DFT results

- rhombohedral PbInNbS2 (space group No. 160): r²SCAN total spin moment 0.00 μB/formula unit
- L12 Fe3Pt (space group Pm-3m): GGA-PBEsol magnetic moment per formula unit 7.89 μB
- triclinic Pb4BiO4(PO4) (space group No. 2): HSE06+D3 total spin moment 0.00 μB per formula unit
- tetragonal Ba2Ta7O8S2 (space group No. 139): r²SCAN total spin moment 0.00 μB/formula unit
- tetragonal V4Fe5Ge (space group No. 123): GGA-PBEsol (remark: another spin order may be lower) total magnetic moment 3.08 μB per formula unit
- SrAgAuGe (space group Amm2): r²SCAN total spin moment per formula unit 0.00 μB
- Zr9Re4P (space group P63/mmc): r²SCAN total magnetic moment per formula unit 0.69 μB
- monoclinic CuFe2Se4 (space group No. 12): PBEsol+SOC (remark: another spin order may be lower) net moment per formula unit 1.55 μB